Computed values

WSe<sub>2</sub> monolayer contacted by NbS<sub>2</sub>; r²SCAN+rVV10; unrelaxed work of separation 0.379 J/m²; spacing 3.175 Å; work function of the contact 6.292 eV; change of vacuum level on adding the sheet -0.891 eV
monolayer MoSSe (S side down) on TiSe2; r²SCAN+rVV10; unrelaxed work of separation 0.279 J/m²; spacing 3.36 Å; work function of the contact 5.519 eV; change of vacuum level on adding the sheet -0.802 eV
arsenene monolayer contacted by TiSe<sub>2</sub>; r²SCAN+rVV10; unrelaxed work of separation 0.307 J/m²; spacing 3.14 Å; work function of the contact 5.537 eV; change of vacuum level on adding the sheet -0.272 eV
MoSi<sub>2</sub>N<sub>4</sub> monolayer contacted by Sc(10-10); r²SCAN+rVV10; unrelaxed work of separation 0.491 J/m²; spacing 2.54 Å; work function of the contact 3.676 eV; change of vacuum level on adding the sheet -0.318 eV